Q: What does r2SCAN+U give for ZnCoSnO4 in Imma, #74?
A: The magnetic moment is 0.00 μB per atom.

Q: What does DFT (r2SCAN) give for B-type dieuropium trioxide?
A: The magnetic moment is 2.40 μB per atom.

Q: What does DFT (r2SCAN) give for NiPd4Pt2 in Cmmm, #65?
A: The magnetic moment is 0.30 μB per atom.

Task: estimate the DFT (r2SCAN) result for Ti3SiC3 in P63/mmc.
Answer: magnetic moment 0.00 μB per atom

Q: What does DFT (r2SCAN) give for triberyllium diphosphide in P42/mcm, #132?
A: The magnetic moment is 0.00 μB per atom.

Q: What does r2SCAN+U give for BaFe2F7 in P-1, #2?
A: The magnetic moment is 0.10 μB per atom.

Task: estimate the DFT (r2SCAN) result for Si3B3P3H16 in I212121.
Answer: magnetic moment 0.00 μB per atom

Q: What does r2SCAN+U give for Li3MnCl6 in P21/c, #14?
A: The magnetic moment is 0.00 μB per atom.